DFT results

MACE-MPA-0 (machine-learned potential) gives CeAu4Zn2 (I4/mmm) a cell volume of 268.3 Å³, a number of atoms in the cell of 14 and a volume per atom of 19.16 Å³.
PET-OMAD-S (machine-learned potential) predicts that SnGeSiN4 (Pm) has a cell volume of 182.1 Å³ and a number of formula units Z of 2.
PBE gives As3SbSeTe5 (Cm) a cell volume (20 atoms) of 612.4 Å³.
PW91 predicts that titanium diselenide (I-42d) has a cell volume (12 atoms) of 366.8 Å³.
MACE-MPA-0+D3(BJ) (machine-learned potential) predicts that tantala (Pbam) (remark: doubtful: it relaxed to a cell whose proportions differ from the given one's by over 8%) has a cell volume of 231.8 Å³, a number of atoms in the cell of 14 and a volume per atom of 16.56 Å³.
r2SCAN predicts that ScHfRhPt (F-43m) has a cell volume (Z = 4) of 279.5 Å³.
r2SCAN gives WMoS6 (P4/mmm) a cell volume of 202.8 Å³, a number of formula units Z of 1 and a volume per atom of 25.34 Å³.
SevenNet-l3i5 (machine-learned potential) gives TaW2Ru (C2/m) a cell volume of 128.8 Å³ and a number of atoms in the cell of 8.
PBE predicts that KCu4AsS4 (P21) has a cell volume (20 atoms) of 400.2 Å³.
GAM gives Hf5C4P (Immm) a cell volume of 266.6 Å³ and a number of atoms in the cell of 20.
rigid-ion Morse (force field) gives Ba2SrO3 (Immm) a cell volume of 234.1 Å³ and a number of atoms in the cell of 12.
HSE06 predicts that Ba2CaGaO (P4/mmm) has a cell volume (Z = 1) of 145.6 Å³.
PET-MAD-S 1.6 (machine-learned potential) gives PbSi2N4 (Pm) a cell volume (Z = 2) of 172.7 Å³.
LDA predicts that Sn3Pb2Si3 (Amm2) has a cell volume of 469.5 Å³ and a number of formula units Z of 2.
MACE-MPA-0 (machine-learned potential) gives SnPb3Te4 (Pm-3m) a cell volume of 278.0 Å³, a number of formula units Z of 1 and a volume per atom of 34.75 Å³.
r2SCAN gives VCr2Ru (F-43m) a cell volume of 212.2 Å³, a number of formula units Z of 4 and a volume per atom of 13.26 Å³.
r2SCAN gives HfZrTi4 (P3m1) a cell volume (Z = 3) of 344.2 Å³.
PBE+SOC predicts that anduoite (ruthenium diarsenide) has a cell volume (Z = 2) of 103.0 Å³ and a volume per atom of 17.17 Å³.
PET-OMat-S (machine-learned potential) gives TiBiMn2O6 (R3) a cell volume (hexagonal axes) of 370.4 Å³, a number of atoms in the cell of 30 and a volume per atom of 12.35 Å³.
HSE06 predicts that Sc6InGa2S3 (C2/m) has a cell volume (Z = 2) of 472.0 Å³ and a volume per atom of 19.67 Å³.
PBEsol predicts that WPdPt (Cmcm) has a cell volume of 177.2 Å³ and a number of atoms in the cell of 12.
PBEsol predicts that Pb2CdHgSe4 (P3m1) has a cell volume of 262.4 Å³, a number of atoms in the cell of 8 and a volume per atom of 32.79 Å³.
r2SCAN gives ZrMn2P2 (I4/mmm) a cell volume of 136.3 Å³ and a number of formula units Z of 2.
r2SCAN predicts that rutile-type zirconium dioxide has a cell volume (Z = 2) of 77.16 Å³.